Simulation summary

* CaCu$_{2}$O$_{4}$ [No. 88]: strained cells' levels (r²SCAN, without spin-orbit coupling) deformation potential Ξ of the conduction band 1.5 eV